First-principles data

Crystal	Symmetry	Functional	Result
Ca$_2$CuSn	P4/mmm, #123	r2SCAN	distance to the convex hull 215 meV/atom; cohesive energy of the solid 3.19 eV atom⁻¹; DOS at E$_F$ 0.44 per eV per atom; γ$_{bare}$ 4.12 mJ/(mol K²); ρ$_{calc}$ 4.37 g/cm3; formation energy per atom including spin-orbit coupling -0.360 eV atom⁻¹
La$_2$MgRh$_3$Si$_4$	P$\bar{4}$m2, #115	r2SCAN	distance to the convex hull 85 meV/atom; cohesive energy of the solid 5.35 eV atom⁻¹; DOS at E$_F$ 0.58 per eV per atom; γ$_{bare}$ 13.8 mJ/(mol K²); ρ$_{calc}$ 6.52 g/cm3
Hf$_2$TaFe$_5$B$_2$	P4/mbm, #127	r2SCAN	distance to the convex hull 166 meV/atom; cohesive energy of the solid 5.93 eV atom⁻¹; DOS at E$_F$ 0.17 per eV per atom; γ$_{bare}$ 3.9 mJ/(mol K²); ρ$_{calc}$ 11.84 g/cm3; formation energy per atom including spin-orbit coupling -0.297 eV atom⁻¹
Ba$_4$TiNb$_3$O$_{12}$	Im$\bar{3}$m, #229	r2SCAN+U	distance to the convex hull 2 meV/atom; DOS at E$_F$ 0.25 per eV per atom; γ$_{bare}$ 11.8 mJ/(mol K²); ρ$_{calc}$ 6.54 g/cm3
CaLaSb	I4/mmm, #139	r2SCAN+rVV10	distance to the convex hull 0.0 meV/atom; cohesive energy of the solid 4.16 eV atom⁻¹; DOS at E$_F$ 0.46 per eV per atom; γ$_{bare}$ 3.24 mJ/(mol K²); ρ$_{calc}$ 5.24 g/cm3; formation energy per atom including spin-orbit coupling -1.074 eV atom⁻¹
MgTaCo$_2$	Fm$\bar{3}$m, #225	r2SCAN	distance to the convex hull 13 meV/atom; cohesive energy of the solid 4.87 eV atom⁻¹; DOS at E$_F$ 0.28 per eV per atom; γ$_{bare}$ 2.68 mJ/(mol K²); ρ$_{calc}$ 9.76 g/cm3; formation energy per atom including spin-orbit coupling -0.093 eV atom⁻¹
Ni$_9$Sb$_2$As	P4/mmm, #123	r2SCAN	distance to the convex hull 59 meV/atom; cohesive energy of the solid 4.24 eV atom⁻¹; DOS at E$_F$ 0.92 per eV per atom; γ$_{bare}$ 26.0 mJ/(mol K²); ρ$_{calc}$ 9.66 g/cm3; formation energy per atom including spin-orbit coupling -0.087 eV atom⁻¹
Rh4AuIn3	P4/mmm	r2SCAN	distance to the convex hull 24 meV/atom; cohesive energy of the solid 4.42 eV atom⁻¹; DOS at E$_F$ 0.45 per eV per atom; γ$_{bare}$ 8.40 mJ/(mol K²); ρ$_{calc}$ 12.19 g/cm3; formation energy per atom including spin-orbit coupling -0.379 eV atom⁻¹
ScNi$_9$In$_2$	R$\bar{3}$m, #166	r2SCAN	distance to the convex hull 68 meV/atom; cohesive energy of the solid 4.39 eV atom⁻¹; DOS at E$_F$ 0.81 per eV per atom; γ$_{bare}$ 22.9 mJ/(mol K²); ρ$_{calc}$ 8.56 g/cm3
CaNi$_4$Si$_2$	I4/mcm, #140	r2SCAN	distance to the convex hull 42 meV/atom; cohesive energy of the solid 4.80 eV atom⁻¹; DOS at E$_F$ 0.44 per eV per atom; γ$_{bare}$ 7.35 mJ/(mol K²); ρ$_{calc}$ 5.90 g/cm3
MgAu$_8$Al$_2$	P$\bar{1}$, #2	r2SCAN	distance to the convex hull 12 meV/atom; cohesive energy of the solid 3.62 eV atom⁻¹; DOS at E$_F$ 0.21 per eV per atom; γ$_{bare}$ 5.5 mJ/(mol K²); ρ$_{calc}$ 14.34 g/cm3; formation energy per atom including spin-orbit coupling -0.329 eV atom⁻¹
K3La2PaSe6	C2/m	r2SCAN+rVV10	distance to the convex hull 26 meV/atom; cohesive energy of the solid 4.76 eV atom⁻¹; DOS at E$_F$ 0.48 per eV per atom; γ$_{bare}$ 13.6 mJ/(mol K²); ρ$_{calc}$ 4.91 g/cm3; formation energy per atom including spin-orbit coupling -1.899 eV atom⁻¹
Rh2AsO6	Pnnm	r2SCAN	distance to the convex hull 13 meV/atom; cohesive energy of the solid 4.47 eV atom⁻¹; DOS at E$_F$ 0.41 per eV per atom; γ$_{bare}$ 8.73 mJ/(mol K²); ρ$_{calc}$ 6.66 g/cm3
Ni$_5$MnSe$_8$	F$\bar{4}$3m, #216	r2SCAN	distance to the convex hull 37 meV/atom; cohesive energy of the solid 3.74 eV atom⁻¹; DOS at E$_F$ 0.44 per eV per atom; γ$_{bare}$ 14.4 mJ/(mol K²); ρ$_{calc}$ 6.28 g/cm3
La$_2$NiIr$_4$Sb$_3$	P$\bar{4}$m2, #115	r2SCAN	distance to the convex hull 55 meV/atom; cohesive energy of the solid 5.53 eV atom⁻¹; DOS at E$_F$ 0.38 per eV per atom; γ$_{bare}$ 9.0 mJ/(mol K²); ρ$_{calc}$ 11.83 g/cm3; formation energy per atom including spin-orbit coupling -0.645 eV atom⁻¹
Ruddlesden-Popper Sr$_3$Fe$_2$O$_7$	-	r2SCAN+U	distance to the convex hull 0.0 meV/atom; DOS at E$_F$ 0.09 per eV per atom; γ$_{bare}$ 2.6 mJ/(mol K²); ρ$_{calc}$ 5.41 g/cm3